Within r2SCAN+rVV10, ZrW2O8 [C2/m] is found to have a mean electron effective mass of 1.10 m_e.

Within r2SCAN+rVV10, Fm-3m TiN(100) on Fm-3m ZrO2(110), fit 2 is found to have a shortest distance across of 2.01 Å and an interface dipole of 0.515 eV.

Pm-3m TbZn(100) on Fm-3m CaS(100) was studied in r2SCAN+rVV10, where its shortest distance across equals 2.84 Å and its interface dipole equals 0.764 eV.

Within r2SCAN+U, Fe2OF3 [Amm2] is found to have a magnetisation of 0.17 T.

P-type conduction in Ba2Cu2HfSe5 [C2/m] was studied in r2SCAN + SOC (remark: The undoped crystal's own electrons and holes change the coefficient by 10 μV/K or more up to 10¹⁸ per cm³ at 300 K, up to 10¹⁹ at 600 K and up to 10²⁰ at 900 K, and the second set's often at heavier doping and lower temperature too. Those values, of which some even have their sign reversed, hang on the gap, and on giving electrons and holes the same relaxation time. r2SCAN usually makes a gap too narrow. HSE06 gives these bands a gap of 0.67 eV), where its highest power factor over relaxation time (with a coefficient of at least 100 microvolt per K, 300 K) equals 3.5 ×10¹⁰ W/(m K² s).

Within r2SCAN, NdRe2 [P63/mmc] is found to have a bulk modulus of 195 GPa.

Zn2GeSiP4 [I-4] was studied in HSE06, where its calculated least direct gap equals 2.07 eV and its calculated band gap with spin-orbit coupling equals 1.89 eV.

Within r2SCAN+D3(BJ), Sr2IrNi [R3m] is found to have a lowest optical phonon at the zone centre (negative if imaginary) of 80.18 cm⁻¹.

LaRh2Cu4 [I4/mmm] was studied in r2SCAN, where its states at the Fermi level per eV per atom of its element (La 5d) equals 0.49, its states at the Fermi level per eV per atom of its element (La 4f) equals 0.038, its states at the Fermi level per eV per atom of its element (Rh 4d) equals 0.64 and its states at the Fermi level per eV per atom of its element (Cu 3d) equals 0.10.

Within HSE06 + SOC, electron carriers in Na2BaMg(PO4)2 [P-3] is found to have a Seebeck coefficient at 300 K (doping 1e+18 per cm³) of -393 μV/K, a Seebeck coefficient at 300 K (doping 1e+19 per cm³) of -204 μV/K and a Seebeck coefficient at 300 K (doping 1e+20 per cm³) of -64 μV/K.

Within r2SCAN with HSE06 band edges, Ca vacancy in CaGa2Se4 [Fddd] (site 8b at 0.12 0.12 0.62, in the growth that favours it most) is found to have a formation energy with Fermi level in mid gap of 0.34 eV.

Within r2SCAN+rVV10, Cs4TlCa3Br12 [Im-3m] is found to have a calculated band gap with spin-orbit coupling of 0.21 eV.